Formula  Symmetry  System  Theory  Remark  Result
NiSn$_2$  Pnma  (010) facet, 4.0 Å film  r²SCAN+rVV10  doubtful  N(E) within ~0.2 eV of E$_F$ 0.732 states/eV per atom
L10 CoNi  P4/mmm  (001) facet, outermost layer Ni, subsurface Co  r²SCAN  -  vacuum work function 4.57 eV
NiMn$_2$Ti$_3$(PO$_4$)$_6$  R3  -  HSE06  -  calculated energy band gap 3.57 eV
ZrSnSi$_2$O$_7$  C2  -  HSE06  -  calculated energy band gap 4.22 eV
YPd$_2$Al  P6$_3$/mmc  -  r²SCAN  -  (1/ρ)(dρ/dT) at 300 K 0.36 % per K; ρ(77 K) 2.7 micro-ohm cm; 300 K resistivity of a 8 nm line along the most conductive of the three axes 24 micro-ohm cm; current-weighted average electron MFP ⟨ℓ⟩ at 300 K 7.7 nm; Drude relaxation time at 300 K 11 fs; electronic contribution to the thermal conductivity at 300 K (Wiedemann–Franz law) 44 W/(m K)
TlPdTe  C2/m  -  r²SCAN+rVV10  -  volume 26.7 Å³/atom
Ca$_3$SeO$_6$  R$\bar{3}$  -  r²SCAN  -  E(VB) − E(VB−1) 0.01 eV
MgAc2O4  I4/mmm  -  N12  -  formation energy per atom -3.10 eV/atom
FrBa$_2$Ni$_2$F$_9$  R3m  -  r²SCAN+U shifted to the HSE06 gap  -  ordinary index n$_o$ at 589 nm (E ⊥ c) 1.62; refractive index at 589 nm for light polarized along c 1.61
V2FeC2  I4/mmm  -  r²SCAN  -  rigidity modulus 115 GPa; Young's modulus 296 GPa
TlSrTeI  R3m  -  r²SCAN+rVV10  -  effective mass of electrons in the (001) plane 1.1 mₑ; c-axis electron effective mass 3.2 mₑ
CaGeO3  R-3  neutral Ge vacancy, 40-atom cell  r²SCAN  doubtful: two programs disagree under PBEsol  total spin magnetic moment of the cell 4 μB
Ni$_5$AuZn$_6$  Cmmm  -  r²SCAN  -  density of states at the Fermi level with spin-orbit coupling 0.26 per eV per atom
WTaS2Se2  P-6m2  -  r²SCAN+D3(BJ)  -  lowest ω$_{opt}$(Γ) (< 0 if imaginary) 21.65 cm-1
La$_3$IrIn$_3$Ge$_2$  P$\bar{6}$2m  -  r²SCAN  -  elastic tensor component C$_{11}$ 128 GPa; elastic tensor component C$_{12}$ 45.3 GPa; elastic tensor component C$_{13}$ 54.6 GPa; elastic tensor component C$_{33}$ 150 GPa; elastic tensor component C$_{44}$ 63.5 GPa
Al$_6$WO$_{12}$  P1  (012) facet  r²SCAN  may be polar  surface energy σ 1.71 J m-2
MnOs  Pmma  -  r²SCAN  -  density 15.15 g/cm^3; E$_{compound}$ − E$_{competing}$ phases 48 meV atom⁻¹; energy of cohesion 5.73 eV/atom; DOS(E$_F$) 0.66 per eV per atom
melt-quenched amorphous Ge$_{26}$Sb$_{17}$Se$_{57}$  -  -  r²SCAN with HSE06's shift  a learned potential made the glass; this method failed a lab check: Tauc gap, between like materials  calculated E$_g$ (Tauc) 1.312 eV
Ti$_4$NbWAl$_6$  C2/m  -  PET-OMat-S (machine-learned potential)  -  bulk elastic modulus 126 GPa
LaTaB$_4$  P6/mmm  -  r²SCAN  -  reflectance (λ = 450 nm) 56 %; reflectance (λ = 550 nm) 53 %; reflectance (λ = 633 nm) 54 %; reflectance (λ = 650 nm) 55 %
BaCoSn  P4/nmm  -  r²SCAN+rVV10  -  formation energy per atom -0.28 eV/atom
CsSbCl$_6$  R$\bar{3}$  -  r²SCAN  -  volume 30.8 Å³/atom
La$_2$Ti$_4$O$_{11}$  C2/c  (100) facet, outermost layer O, subsurface La, from the bulk band edges  r²SCAN  -  surface electron affinity χ 2.97 eV
MnPS$_3$  C2/m  -  revTPSS  it relaxed far from the starting structure  formation energy per atom -0.44 eV/atom